DFT results

r2SCAN gives AgCuB₂Se₄ (space group P222₁) a cell volume of 865.4 Å³ and a number of atoms in the cell of 48.
PBEsol gives CoNiO₂ (space group C2/m) a cell volume (8 atoms) of 70.72 Å³.
HSE06 predicts that AgAlF₆ (space group R3̄) has a cell volume (hexagonal axes, 24 atoms) of 303.1 Å³ and a volume per atom of 12.63 Å³.
MACE-MPA-0 (machine-learned potential) predicts that MgIn₅O₈ (space group F4̄3m) has a cell volume of 775.8 Å³ and a number of formula units Z of 4.
PET-OMAD-S (machine-learned potential) predicts that Mg₂YAg (space group F4̄3m) has a cell volume (16 atoms) of 346.5 Å³ and a volume per atom of 21.66 Å³.
r2SCAN predicts that Nb₄C₅ (space group P4/mmm) has a cell volume (9 atoms) of 99.99 Å³.
r2SCAN gives NbNi12Sb3 (space group P4/mmm) a cell volume (16 atoms) of 199.7 Å³.
PET-OMat-S (machine-learned potential) predicts that Hf₂Co₂SiGe₃ (space group Amm2) has a cell volume of 250.0 Å³, a number of formula units Z of 2 and a volume per atom of 15.62 Å³.
PBEsol predicts that Sr₃PtAl₂InGe₂ (space group Amm2) has a cell volume (Z = 2) of 413.6 Å³.
rev-vdW-DF2 gives TlGeF₃ (space group P2₁/m) a cell volume (10 atoms) of 197.3 Å³.
r2SCAN predicts that Na₄OBr₂ (space group I4/mmm) has a cell volume (Z = 2) of 297.7 Å³ and a volume per atom of 21.26 Å³.
r2SCAN gives Ta₂Nb₅ (space group C2/m) a cell volume (Z = 2) of 252.4 Å³ and a volume per atom of 18.03 Å³.
PBEsol gives CdHg₂Se₃ (space group Cmc2₁) a cell volume of 686.9 Å³, a number of atoms in the cell of 24 and a volume per atom of 28.62 Å³.
GFN1-xTB (tight binding) gives α-trisilicon tetranitride (space group P31c) a cell volume of 320.0 Å³, a number of atoms in the cell of 28 and a volume per atom of 11.43 Å³.
r2SCAN gives GaSb (gallium(III) antimonide) (space group R3̄m) a cell volume (hexagonal axes, Z = 6) of 348.9 Å³.
PBEsol predicts that LiNbO3-type zinc tin trioxide (space group R3c) has a cell volume (hexagonal axes, Z = 6) of 338.7 Å³.
PET-MAD-S 1.6 (machine-learned potential) gives K₂CuCl (space group Cmcm) a cell volume of 509.2 Å³ and a number of formula units Z of 4.
SevenNet-l3i5 (machine-learned potential) predicts that LiZr3O6 (space group Cm) has a cell volume (Z = 2) of 259.1 Å³.
SevenNet-l3i5 (machine-learned potential) gives YScNb₂O₈ (space group I4̄) a cell volume (24 atoms) of 290.7 Å³.
r²SCAN+U predicts that NiSnTeO₆ (space group P3̄1c) has a cell volume of 206.5 Å³ and a number of atoms in the cell of 18.
r2SCAN predicts that Zr₂Pd₂AlSb (space group I4̄2d) has a cell volume (24 atoms) of 495.3 Å³.
r²SCAN+rVV10 predicts that NaBa₂Te₃ (space group C2/m) has a cell volume (24 atoms) of 997.4 Å³.
PBE predicts that GaAlSb₂ (space group P4̄m2) has a cell volume of 120.1 Å³ and a number of formula units Z of 1.
BEEF-vdW predicts that Sc₄AsTeSeS (space group P2/m) has a cell volume (Z = 1) of 170.1 Å³.